HfPt5Al (P4/mmm) by r2SCAN meta-GGA => average Bader volume per Hf atom 11.3 Å³, average Bader volume per Pt atom 19.4 Å³, average Bader volume per Al atom 4.4 Å³
potassium silver nitrate (P2₁/c, No. 14) by r2SCAN meta-GGA => average Bader volume per K atom 19.6 Å³, average Bader volume per Ag atom 18.9 Å³, average Bader volume per N atom 5.4 Å³, average Bader volume per O atom 14.3 Å³
V₂ZnC MAX phase by r2SCAN meta-GGA => average Bader volume per V atom 9.8 Å³, average Bader volume per Zn atom 17.1 Å³, average Bader volume per C atom 10.5 Å³
K3La3TiS8 (R-3m) by r2SCAN+rVV10 => average Bader volume per K atom 21.5 Å³, average Bader volume per La atom 21.6 Å³, average Bader volume per Ti atom 9.4 Å³, average Bader volume per S atom 34.1 Å³
MnSc₂O₄ (Fd3̄m, No. 227) by r2SCAN+U => average Bader volume per Mn atom 12.6 Å³, average Bader volume per Sc atom 8.3 Å³, average Bader volume per O atom 14.3 Å³
Zr3Co2NiAl3 (P-62m) by r2SCAN meta-GGA => average Bader volume per Zr atom 14.3 Å³, average Bader volume per Co atom 20.4 Å³, average Bader volume per Ni atom 24.0 Å³, average Bader volume per Al atom 11.3 Å³
Zr₄AlSn (I422, No. 97) by r2SCAN meta-GGA => average Bader volume per Zr atom 20.2 Å³, average Bader volume per Al atom 21.5 Å³, average Bader volume per Sn atom 29.5 Å³
Pd₃BiAs (Immm, No. 71) by r2SCAN meta-GGA => average Bader volume per Pd atom 17.7 Å³, average Bader volume per Bi atom 25.5 Å³, average Bader volume per As atom 14.9 Å³
Pd3Pt4Al2 (C2/m) by r2SCAN meta-GGA => average Bader volume per Pd atom 15.3 Å³, average Bader volume per Pt atom 18.8 Å³, average Bader volume per Al atom 5.7 Å³
Li4BiGaO6 (C2) by r2SCAN meta-GGA => average Bader volume per Li atom 3.1 Å³, average Bader volume per Bi atom 12.0 Å³, average Bader volume per Ga atom 7.0 Å³, average Bader volume per O atom 14.2 Å³
CsHfHTe₂ (P2₁/m, No. 11) by r2SCAN+rVV10 => average Bader volume per Cs atom 37.5 Å³, average Bader volume per Hf atom 14.8 Å³, average Bader volume per H atom 11.2 Å³, average Bader volume per Te atom 46.9 Å³
Ca₅Se₄S (Immm, No. 71) by r2SCAN+rVV10 => average Bader volume per Ca atom 13.6 Å³, average Bader volume per Se atom 37.3 Å³, average Bader volume per S atom 34.3 Å³
C₁₂H₈N₂O₄Pd (P2₁/c, No. 14) by r2SCAN+rVV10 => average Bader volume per N atom 11.2 Å³, average Bader volume per H atom 5.6 Å³, average Bader volume per Pd atom 18.0 Å³, average Bader volume per C atom 9.0 Å³, average Bader volume per O atom 16.5 Å³
CuZn (C2/m, No. 12) by r2SCAN meta-GGA => average Bader volume per Cu atom 12.6 Å³, average Bader volume per Zn atom 12.4 Å³
Mg₂TiRh₄Ga (P4/mmm, No. 123) by r2SCAN meta-GGA => average Bader volume per Mg atom 4.9 Å³, average Bader volume per Ti atom 9.3 Å³, average Bader volume per Rh atom 20.5 Å³, average Bader volume per Ga atom 12.5 Å³
Ru₅ZnSi₄ (P4/mmm, No. 123) by r2SCAN meta-GGA => average Bader volume per Ru atom 15.5 Å³, average Bader volume per Zn atom 10.9 Å³, average Bader volume per Si atom 9.3 Å³
CoRuRh₂ (P4/mmm, No. 123) by r2SCAN meta-GGA => average Bader volume per Co atom 10.6 Å³, average Bader volume per Ru atom 13.3 Å³, average Bader volume per Rh atom 14.3 Å³
calcium borohydride borate (Cmc2₁, No. 36) by r2SCAN meta-GGA => average Bader volume per Ca atom 12.6 Å³, average Bader volume per H atom 9.3 Å³, average Bader volume per B atom 3.1 Å³, average Bader volume per O atom 15.4 Å³
CsCeTeS (P-6m2) by r2SCAN+rVV10 => average Bader volume per Cs atom 39.1 Å³, average Bader volume per Ce atom 22.2 Å³, average Bader volume per Te atom 47.6 Å³, average Bader volume per S atom 35.8 Å³
Rb₂ReOCl₅ (I4mm, No. 107) by r2SCAN+rVV10 => average Bader volume per Rb atom 26.6 Å³, average Bader volume per Re atom 12.4 Å³, average Bader volume per O atom 18.9 Å³, average Bader volume per Cl atom 29.3 Å³
NiZn2Ga (P63/mmc) by r2SCAN meta-GGA => average Bader volume per Ni atom 13.5 Å³, average Bader volume per Zn atom 13.3 Å³, average Bader volume per Ga atom 14.7 Å³
Sr2Ti7O16 (R-3) by r2SCAN meta-GGA => average Bader volume per Sr atom 15.2 Å³, average Bader volume per Ti atom 6.9 Å³, average Bader volume per O atom 11.8 Å³
Y₃Ru₂Rh (Cmmm, No. 65) by r2SCAN meta-GGA => average Bader volume per Y atom 14.4 Å³, average Bader volume per Ru atom 24.9 Å³, average Bader volume per Rh atom 24.8 Å³
C10H8ClN3O4 (P21) by r2SCAN+rVV10 => average Bader volume per C atom 9.5 Å³, average Bader volume per H atom 4.6 Å³, average Bader volume per O atom 16.8 Å³, average Bader volume per N atom 11.7 Å³, average Bader volume per Cl atom 28.3 Å³